First-principles data

* RbLiMgSe2 (space group I-4m2): PET-OMAD-S (machine-learned potential) cell volume V 255.0 Å³, number of atoms in the cell 10